Simulation summary

Within r²SCAN, Ba<sub>2</sub>Ag<sub>12</sub>Sb<sub>7</sub> [P-3, No. 147] is found to have a conventional cell volume (21 atoms) of 501.7 Å³.
LaAuZnGa<sub>2</sub> [I-4m2, No. 119] was studied in OFR2, where its conventional cell volume equals 195.9 Å³, its number of atoms in the cell equals 10 and its volume per atom equals 19.59 Å³.
Within HSE06, Rh2(SO4)3 [R-3] is found to have a conventional cell volume (hexagonal axes, Z = 6) of 1273 Å³.
KSi<sub>2</sub>N<sub>3</sub> [Cmc2<sub>1</sub>, No. 36] was studied in r²SCAN, where its conventional cell volume equals 268.6 Å³ and its number of atoms in the cell equals 24.
Within r²SCAN+rVV10, LiZrPtIn [F-43m] is found to have a conventional cell volume (Z = 4) of 273.0 Å³.
Within PBEsol, MgCdO2 [P-4m2] is found to have a conventional cell volume (4 atoms) of 55.73 Å³.
HfCo<sub>2</sub>Si<sub>2</sub> [Pbcm, No. 57] was studied in r²SCAN, where its conventional cell volume (20 atoms) equals 255.6 Å³ and its volume per atom equals 12.78 Å³.
Within r²SCAN, CsPdSe [C2/m, No. 12] is found to have a conventional cell volume of 388.1 Å³, a number of atoms in the cell of 12 and a volume per atom of 32.34 Å³.